Q: What does SCAN+rVV10 give for the (110) BaCaZn surface (C2/m, monoclinic) (t_film = 8.5 Å) (remark: doubtful: it includes the strain energy of another functional's geometry)?
A: The surface formation energy is 0.5 J/m².

Task: estimate the HSE06 hybrid DFT result for the (100) TiV₅ surface (Cmmm, orthorhombic) (t_film = 6.4 Å) (remark: doubtful: it includes the strain energy of another functional's geometry).
Answer: surface formation energy 2.5 J/m²

Q: What does r2SCAN meta-GGA give for the (011̄2) Dy₂Fe₁₄Al₃ surface (R3̄m, rhombohedral)?
A: The surface formation energy is 1.9 J/m².

Q: What does r2SCAN+U+rVV10 give for the (1̄21) MgV₃O₆ surface (P1, triclinic)?
A: The surface formation energy is 1.2 J/m².

Task: estimate the r2SCAN meta-GGA result for the (101̄0) Ru₃Rh surface (P6₃/mmc, hexagonal).
Answer: surface formation energy 2.9 J/m²

Task: estimate the r2SCAN+rVV10 result for the (010) Cd₃Se₂S surface (Cc, monoclinic).
Answer: surface formation energy 0.5 J/m²

Q: What does r2SCAN+rVV10 give for the (310) surface of Ga4As2S3 (Cmc21)?
A: The surface formation energy is 0.6 J/m².

Q: What does vdW-DF3-opt1 give for the (110) Ru₂PtNiAl₄ surface (P4/mmm, tetragonal) (t_film = 4.3 Å) (remark: doubtful: it includes the strain energy of another functional's geometry)?
A: The surface formation energy is 2.2 J/m².

Q: What does r2SCAN+rVV10 give for the (101) surface of C3H4KN3OS3 (P-1) (ending in NS3 over C3H3N)?
A: The surface formation energy is 0.2 J/m².

Task: estimate the r2SCAN+SOC result for the (100) surface of Zr2ZnIn (I4/mmm) (10.8 Å film) (remark: doubtful: it includes the strain energy of another functional's geometry).
Answer: surface formation energy 1.5 J/m²

Q: What does SCAN+rVV10 give for the (112̄0) AgIn₃ surface (P6̄m2, hexagonal) (t_film = 9.7 Å) (remark: doubtful: it includes the strain energy of another functional's geometry)?
A: The surface formation energy is 0.4 J/m².

Q: What does r2SCAN meta-GGA give for the (010) Na₂Ba₃Ca₅B₆N₁₂ surface (P1̄, triclinic) (remark: may be polar)?
A: The surface formation energy is 1.1 J/m².

Task: estimate the DFT (PBEsol) result for the (001) SrCa₂Ir surface (Cmcm, orthorhombic) (t_film = 18.4 Å).
Answer: surface formation energy 0.5 J/m²

Q: What does r2SCAN meta-GGA give for the (100) L21 Ni₂MnGe surface (terminated by half a plane of Ni, with MnGe beneath)?
A: The surface formation energy is 1.9 J/m².

Q: What does r2SCAN meta-GGA give for the (110) Ru₃OsSi₄ surface (Im3̄m, cubic)?
A: The surface formation energy is 1.7 J/m².

Q: What does r2SCAN meta-GGA give for the (111) Cs₂B₁₂H₁₂ surface (Fm3̄, cubic) (terminated by 3 H, with Cs beneath)?
A: The surface formation energy is 0.1 J/m².

Task: estimate the r2SCAN meta-GGA result for the (101) surface of CuZn2InS4 (I-4).
Answer: surface formation energy 0.8 J/m²

Task: estimate the DFT (PBEsol) result for the (010) Pd₂Cu₃Ga₈ surface (Cmmm, orthorhombic) (t_film = 6.1 Å).
Answer: surface formation energy 1.3 J/m²

Q: What does HSE06 hybrid DFT give for the (100) MoCoNi₂Si₅ surface (I4̄m2, tetragonal) (t_film = 3.8 Å) (remark: doubtful: it includes the strain energy of another functional's geometry)?
A: The surface formation energy is 1.7 J/m².

Task: estimate the r2SCAN+rVV10 result for the (010) V₇SbO₂₀ surface (P1, triclinic).
Answer: surface formation energy 0.9 J/m²

Task: estimate the DFT-LDA result for the (10-10) surface of PdF3 (P321) (6.3 Å film) (remark: doubtful: it includes the strain energy of another functional's geometry).
Answer: surface formation energy 0.5 J/m²

Task: estimate the SevenNet-l3i5 (machine-learned potential) result for the (101) surface of CaScAu4 (P4/mmm) (13.3 Å film).
Answer: surface formation energy 0.9 J/m²

Task: estimate the r2SCAN meta-GGA result for the (011) Ta₁₁Ru surface (Immm, orthorhombic) (terminated by half a plane of Ru, with Ta beneath).
Answer: surface formation energy 3.0 J/m²

Task: estimate the MACE-MPA-0 (machine-learned potential) result for the (001) MgY₂S₃ surface (I4/mmm, tetragonal) (t_film = 8.2 Å).
Answer: surface formation energy 0.5 J/m²

Task: estimate the r2SCAN+U result for the (102̄) Mn₃(PO₄)₂ surface (P2₁/c, monoclinic) (O-terminated, with MnO beneath).
Answer: surface formation energy 0.8 J/m²

Task: estimate the r2SCAN meta-GGA result for the (001) surface of TiRh (P4/mmm) (ending in half a plane of Ti over Rh).
Answer: surface formation energy 2.5 J/m²

Task: estimate the r2SCAN meta-GGA result for the (100) La₂Ni₄P₃ surface (I4̄m2, tetragonal) (t_film = 7.9 Å).
Answer: surface formation energy 1.5 J/m²

Task: estimate the r2SCAN meta-GGA result for the (001) surface of Ca2Pt2Al (C2/c) (ending in half a plane of Al over Ca).
Answer: surface formation energy 1.2 J/m²

Task: estimate the r2SCAN meta-GGA result for the (113) Sr₂TiRuO₆ surface (P4/mmm, tetragonal).
Answer: surface formation energy 1.5 J/m²

Task: estimate the r2SCAN meta-GGA result for the (001) EuNiSi₂ surface (Cmcm, orthorhombic) (EuNiSi₂-terminated, with EuNiSi₂ beneath).
Answer: surface formation energy 1.4 J/m²

Task: estimate the r2SCAN meta-GGA result for the (10-11) surface of δ-MoN (P63mc).
Answer: surface formation energy 2.3 J/m²

Task: estimate the r2SCAN meta-GGA result for the (110) surface of Nb3Fe10Ga7 (Immm).
Answer: surface formation energy 1.9 J/m²